Calculated properties

Hf2TaN (space group R-3m) was studied in r2SCAN meta-GGA, where its unit cell volume (hexagonal axes, 12 atoms) equals 194.3 Å³ and its volume per atom equals 16.19 Å³.
Ba2CuAgN (space group P4/mmm) was studied in WC, where its volume of the unit cell (5 atoms) equals 120.0 Å³ and its volume per atom equals 24.01 Å³.
Within EAM (force field), TiAlMo12 (space group P2/m) is found to have a unit cell volume of 222.7 Å³, a number of atoms in the cell of 14 and a volume per atom of 15.91 Å³.
PbSi4C5 (space group I-4) was studied in GFN1-xTB (tight binding), where its unit cell volume equals 242.9 Å³, its number of atoms in the cell equals 20 and its volume per atom equals 12.15 Å³.